Calculated properties

In experiments on BeTe (F-43m), the smallest direct gap is 4.2 eV. BeTe in F-43m, no. 216 was studied in OFR2, where its calculated smallest direct gap equals 3.79 eV.
NiCuCsCl6 in C2, no. 5 was studied in HSE, where its calculated smallest direct gap equals 1.09 eV.